First-principles data

formula & space group & system & functional & remark & result \\
\hline
Ti$_{3}$Zn$_{3}$O & Fd$\bar{3}$m, cubic & - & r2SCAN meta-GGA & - & O quadrupolar coupling constant C$_{Q}$ (absolute value) 0.032 MHz; highest O NQR frequency 0.010 MHz \\
Sr$_{2}$Ta$_{2}$O$_{7}$ & Cmcm, orthorhombic & - & r2SCAN meta-GGA & has imaginary modes; without LO-TO splitting & maximum zone-center phonon frequency (no LO-TO splitting) 878 cm^-1 \\
ZnGeO$_{3}$ & C2/c, monoclinic & - & r2SCAN meta-GGA & - & heat of formation -1.74 eV/atom \\
(100)-oriented K$_{2}$Zn$_{5}$As$_{4}$ surface & Cmcm, orthorhombic & - & the study of adsorption in HSE06 (starting from r2SCAN's structures) & at this coverage & HSE06-calculated hydrogen adsorption energy ΔE_H 0.49 eV \\
C$_{10}$H$_{8}$FNO$_{2}$S & P$\bar{1}$, triclinic & - & r2SCAN+rVV10 & - & energy above the hull (EAH) 372 meV/atom; E$_{coh}$ per atom 4.95 eV/atom; volumetric mass density 1.62 g/cc \\
HgInAt$_{4}$ & I$\bar{4}$, tetragonal & - & PET-MAD-S 1.6 (machine-learned potential) & doubtful: it relaxed to a cell whose proportions differ from the given one's by over 8% & softest optical mode frequency at q = 0 (negative if unstable) 15.14 cm^-1 \\
ScTe & R$\bar{3}$m, rhombohedral & - & G0W0@r2SCAN & - & excited-electron lifetime at 2 eV from one-shot GW 1.7 fs; electron λ$_{inel}$ (2 eV, G₀W₀) 0.4 nm; electron λ$_{inel}$ (5 eV, G₀W₀) 0.5 nm; G0W0 hole lifetime at 2 eV 13.4 fs; G0W0 hole inelastic mean free path at 2 eV 6.4 nm \\
Ca2AgSn2 & C2/m & - & r2SCAN meta-GGA & - & Ca-3d N(E$_{F}$) per eV per Ca atom 0.25; Ag-4d N(E$_{F}$) per eV per Ag atom 0.062; Sn-5s N(E$_{F}$) per eV per Sn atom 0.016; Sn-5p N(E$_{F}$) per eV per Sn atom 0.45 \\
Sr3Pt4Ga7 & C2/m & - & r2SCAN meta-GGA & - & density of states at the Fermi level with spin-orbit coupling 0.34 per eV per atom \\
Ga in place of Si at the interface of NiSi2(001) on Si(001) & - & 1.69×10¹⁴ per cm² & HSE06 hybrid DFT & an idealized interface; the same calculation in r2SCAN failed its lab check & ΔE vs. main interface site (Si site, Si interior) 1.15 eV; energy at the substitutional site in the third Si atomic layer relative to the main interface site 0.40 eV; relative energy (Si site in the 2nd atomic layer of NiSi$_{2}$ vs. main interface site) 0.00 eV; site energy when replacing silicon in the interior of NiSi$_{2}$, with the main interface site taken as zero -0.19 eV \\
MgPt$_{6}$Sn & P4/mmm, tetragonal & - & r2SCAN meta-GGA & - & intraband plasma frequency 4.32 eV; rms Fermi velocity ⟨v_F²⟩^(1/2) 3.89 ×10⁵ m/s; figure of merit ρ$_{0λ}$ 11.0 ×10⁻¹⁶ Ω m²; smallest intraband plasma frequency 4.31 eV; maximum plasma energy ħω_p 4.34 eV; ρ$_{0λ}$ along the best axis 11.0 ×10⁻¹⁶ Ω m² \\
RbAg$_{5}$S$_{3}$ & P$\bar{6}$2c, hexagonal & - & r2SCAN + SOC & - & valence-band spin splitting 0.00 meV; conduction-band spin splitting 0.00 meV \\